First-principles data

Crystal; Symmetry; Theory; Remark; Result
monoclinic Ca2CrSbO6; P2_1/c; r2SCAN+U; -; magnetic moment 3.0 μB per formula unit
orthorhombic Mn5Ga6; Immm; DFT-HSE06; another spin order may be lower; total magnetic moment 18.17 μB per formula unit
BaIrRhO6; P-31m; DFT-HSE06; doubtful: a missing or small moment may come from starting with too little spin, or none; magnetic moment 0.06 μB per formula unit
trigonal HfTiSe3; P-31c; r2SCAN+rVV10; -; total magnetic moment 0.00 μB/formula unit
orthorhombic ScFeCo; Imma; DFT-r2SCAN; -; net magnetic moment 3.06 μB/formula unit
Bi3GaS6; Cmc21; DFT-r2SCAN; -; net moment per formula unit 0.00 μB
monoclinic PbZnGeO4; Cc; DFT-r2SCAN; -; net magnetic moment 0.00 μB per formula unit
Sr2RhTaO6; P21/c; DFT-r2SCAN; -; magnetic moment 0.00 μB per formula unit
KLaFeCl6; P312; DFT-PBEsol; another spin order may be lower; total magnetization per formula unit 4.00 Bohr magnetons
orthorhombic EuCdGeSe4; Ama2; DFT-PBE; in its own antiferromagnetic order; magnetic moment per formula unit 0.00 μB
Tl2FeO2; Ibam; PBE+U; -; total magnetic moment per formula unit 0.00 μB
monoclinic AcSn2Br7; P2_1/m; r2SCAN+rVV10; -; total spin moment per formula unit 0.00 μB
KAuSnS4; P-1; r2SCAN+rVV10; -; total spin moment per formula unit 0.00 μB
orthorhombic Zr3WN6; Cmc2_1; r2SCAN+rVV10; -; net magnetic moment 0.00 μB per formula unit
rhombohedral Ac2FeAlO6; R-3; DFT-HSE06; -; net moment 0.00 μB/formula unit
Y2Pt3Si5; Ibam; DFT-r2SCAN; -; total magnetization 0.00 μB per formula unit
orthorhombic MnFe2Co2Ni7; Amm2; DFT-PBEsol; another spin order may be lower; magnetic moment per formula unit 15.66 μB
trigonal VRu3H3; P3m1; DFT-r2SCAN; -; total spin moment 0.00 μB/formula unit
tetragonal Bi2Nb10O7; I4/mmm; DFT-r2SCAN; -; total spin moment 0.00 μB per formula unit
tetragonal YZr2CN2; P4/nmm; DFT-r2SCAN; -; magnetic moment 0.00 μB/formula unit
trigonal CsVMo2O8; P-3m1; PBE0; other calculations of this phase find no net moment; magnetic moment 2.00 μB per formula unit
cubic Li3Bi; Fm-3m; r2SCAN+rVV10; -; net moment per formula unit 0.00 μB
tetragonal Ta13Nb2Tl; P4/nmm; DFT-r2SCAN; -; total spin moment 0.00 μB/formula unit
tetragonal Eu4Sb2O; I4/mmm; WC; -; total spin moment per formula unit 27.98 μB